{"compound": "SrSnSeO₆", "space_group": "P312, no. 149", "method": "DFT-HSE06", "cell volume (Z = 1) [Å³]": 122.6, "volume per atom [Å³]": 13.63}
{"compound": "Nb₃GaC₂", "space_group": "P6₃/mmc, no. 194", "method": "SOGGA11", "cell volume (Z = 2) [Å³]": 161.7, "volume per atom [Å³]": 13.48}
{"compound": "SrHfNiAs₂", "space_group": "I-4m2, no. 119", "method": "vdW-DF2", "cell volume [Å³]": 236.2, "number of atoms in the cell": 10}
{"compound": "Sn₂₄Ge₇O₃₆(CO₄)", "space_group": "P1, no. 1", "method": "r2SCANh", "cell volume [Å³]": 1200, "number of formula units Z": 1}
{"compound": "BaIn₂Sn₉", "space_group": "R-3m, no. 166", "method": "DFT-r2SCAN", "cell volume (hexagonal axes) [Å³]": 1103, "number of formula units Z": 3, "volume per atom [Å³]": 30.65}
{"compound": "Mn₂Zr₃O₈", "space_group": "P4₃32, no. 212", "method": "r2SCAN+U", "cell volume [Å³]": 706.7, "number of atoms in the cell": 52, "volume per atom [Å³]": 13.59}
{"compound": "Au8In", "space_group": "C2/m", "method": "DFT-PBEsol", "cell volume (18 atoms) [Å³]": 312.9}
{"compound": "Cd₂Zn₆S₇Se", "space_group": "P3m1, no. 156", "method": "DFT-PBEsol", "cell volume [Å³]": 333.4, "number of formula units Z": 1}
{"compound": "YbSn₂P₂", "space_group": "R-3m, no. 166", "method": "r2SCAN+rVV10", "cell volume (hexagonal axes) [Å³]": 354.1, "number of formula units Z": 3}
{"compound": "MnTe", "space_group": "P4/nmm, no. 129", "method": "r2SCAN+rVV10", "cell volume (Z = 2) [Å³]": 115.1}
{"compound": "CsFeSe₂", "space_group": "C2/c, no. 15", "method": "DFT-r2SCAN", "cell volume (Z = 16) [Å³]": 2044, "volume per atom [Å³]": 31.93}
{"compound": "C₇H₉NO₂S", "space_group": "P1, no. 1", "method": "PET-OMAD-S+D3(BJ) (machine-learned potential)", "cell volume [Å³]": 367.9, "number of atoms in the cell": 40, "volume per atom [Å³]": 9.197}
{"compound": "α-Fe2O3", "space_group": "R-3c", "method": "rigid-ion Morse (force field)", "cell volume (hexagonal axes, 30 atoms) [Å³]": 285.2}
{"compound": "TiNbMo3Al3", "space_group": "Pmm2", "method": "PET-OMat-S (machine-learned potential)", "cell volume [Å³]": 127.5, "number of atoms in the cell": 8}
{"compound": "HoNiPb₅", "space_group": "P2₁/m, no. 11", "method": "DFT-r2SCAN", "cell volume [Å³]": 374.1, "number of formula units Z": 2}
{"compound": "Sr2LaFeO6", "space_group": "Fm-3m", "method": "MACE-MPA-0 (machine-learned potential)", "remark": "not the ground state", "cell volume (40 atoms) [Å³]": 581.4}
{"compound": "Ba₄Ge₃S₉Cl₂", "space_group": "P6₃, no. 173", "method": "optB86b-vdW", "cell volume (Z = 2) [Å³]": 995.0, "volume per atom [Å³]": 27.64}
{"compound": "Ba₂TaPt₄Si₃", "space_group": "P-4m2, no. 115", "method": "DFT-HSE06", "cell volume [Å³]": 199.2, "number of atoms in the cell": 10}
{"compound": "SrPbO₃", "space_group": "I4/mcm, no. 140", "method": "DFT-HSE06", "cell volume [Å³]": 291.7, "number of formula units Z": 4, "volume per atom [Å³]": 14.59}
{"compound": "RbSbBr6", "space_group": "R-3", "method": "r2SCAN+rVV10", "cell volume (hexagonal axes) [Å³]": 780.5, "number of atoms in the cell": 24}
{"compound": "PtZn", "space_group": "Pmmn, no. 59", "method": "DFT (LDA)", "cell volume (Z = 2) [Å³]": 55.14}
{"compound": "BaPdPt₂", "space_group": "R-3m, no. 166", "method": "DFT-r2SCAN", "cell volume (hexagonal axes) [Å³]": 729.4, "number of atoms in the cell": 36}
{"compound": "SnO₂", "space_group": "P6₂22, no. 180", "method": "PBE+U", "cell volume (9 atoms) [Å³]": 209.3}
{"compound": "Ba₄SbO₆", "space_group": "R-3c, no. 167", "method": "MACE-MPA-0 (machine-learned potential)", "cell volume (hexagonal axes, Z = 6) [Å³]": 1275, "volume per atom [Å³]": 19.32}
{"compound": "MnSnAs2", "space_group": "I-42d", "method": "DFT-r2SCAN", "cell volume (Z = 4) [Å³]": 421.8}
{"compound": "NaAg₂CuTe₂", "space_group": "C2/m, no. 12", "method": "DFT-r2SCAN", "cell volume (24 atoms) [Å³]": 585.8}
{"compound": "TiWAl", "space_group": "I4mm, no. 107", "method": "DFT-HSE06", "cell volume (Z = 2) [Å³]": 94.49}
{"compound": "double perovskite Sr₂AlTaO₆", "method": "MACE-MPA-0 (machine-learned potential)", "cell volume (Z = 4) [Å³]": 485.8}
{"compound": "Li₂AgF₅", "space_group": "C2/m, no. 12", "method": "DFT-r2SCAN", "cell volume (Z = 2) [Å³]": 216.3}
{"compound": "YScN2", "space_group": "C2/m", "method": "MACE-MPA-0 (machine-learned potential)", "cell volume (Z = 4) [Å³]": 211.5}
{"compound": "Hf₂SiAsTe₂", "space_group": "P-4m2, no. 115", "method": "r2SCAN+D3(BJ)", "cell volume (6 atoms) [Å³]": 136.3}
{"compound": "Nb₅Rh", "space_group": "Cmmm, no. 65", "method": "DFT-PBEsol", "cell volume [Å³]": 201.1, "number of atoms in the cell": 12}